{"formula": "La6Co2Al", "sg": "Immm, no. 71", "xc": "DFT-r2SCAN", "L* (CIELAB colour)": 81, "a* value": 1, "CIE 1976 b* coordinate": 0.00, "chroma in the CIE L*a*b* colour space": 1}
{"formula": "La3CoSn7", "sg": "Amm2, no. 38", "xc": "DFT-r2SCAN", "L* (CIELAB colour)": 80, "a* value": 2, "CIE 1976 b* coordinate": 2, "chroma in the CIE L*a*b* colour space": 2}
{"formula": "LiYCuIn", "sg": "F-43m, no. 216", "xc": "DFT-r2SCAN", "L* (CIELAB colour)": 72, "a* value": -1, "CIE 1976 b* coordinate": 0.00, "chroma in the CIE L*a*b* colour space": 1}
{"formula": "SrAgAu2Al", "sg": "I-4m2, no. 119", "xc": "DFT-r2SCAN", "L* (CIELAB colour)": 89, "a* value": -2, "CIE 1976 b* coordinate": 3, "chroma in the CIE L*a*b* colour space": 4}
{"formula": "YbRuRhGe2", "sg": "I-4m2, no. 119", "xc": "DFT-r2SCAN", "L* (CIELAB colour)": 74, "a* value": 2, "CIE 1976 b* coordinate": 3, "chroma in the CIE L*a*b* colour space": 3}
{"formula": "TmNiP", "sg": "P63/mmc, no. 194", "xc": "DFT-r2SCAN", "L* (CIELAB colour)": 73, "a* value": 4, "CIE 1976 b* coordinate": 18, "chroma in the CIE L*a*b* colour space": 19}
{"formula": "Sr2Pt4In3Bi", "sg": "P-4m2, no. 115", "xc": "DFT-r2SCAN", "L* (CIELAB colour)": 83, "a* value": 3, "CIE 1976 b* coordinate": 12, "chroma in the CIE L*a*b* colour space": 12}
{"formula": "MnRh3Al2", "sg": "P4/mmm", "xc": "DFT-r2SCAN", "L* (CIELAB colour)": 78, "a* value": 0.00, "CIE 1976 b* coordinate": 7, "chroma in the CIE L*a*b* colour space": 7}
{"formula": "Mg3CuGa3", "sg": "C2/m, no. 12", "xc": "DFT-r2SCAN", "L* (CIELAB colour)": 81, "a* value": 2, "CIE 1976 b* coordinate": -9, "chroma in the CIE L*a*b* colour space": 9}
{"formula": "CuBeCr4S8", "sg": "F-43m, no. 216", "xc": "DFT-r2SCAN", "L* (CIELAB colour)": 65, "a* value": -3, "CIE 1976 b* coordinate": -2, "chroma in the CIE L*a*b* colour space": 4}
{"formula": "Pd8SnGe2", "sg": "Immm, no. 71", "xc": "DFT-r2SCAN", "L* (CIELAB colour)": 82, "a* value": -1, "CIE 1976 b* coordinate": 5, "chroma in the CIE L*a*b* colour space": 5}
{"formula": "HfCu4Zn4", "sg": "I4/mmm, no. 139", "xc": "DFT-r2SCAN", "L* (CIELAB colour)": 83, "a* value": 0.00, "CIE 1976 b* coordinate": 3, "chroma in the CIE L*a*b* colour space": 3}